Task: estimate the r²SCAN + spin-orbit coupling result for O3RaTi [Pm-3m, no. 221].
Answer: conduction spin splitting coefficient α 0.00 eV Å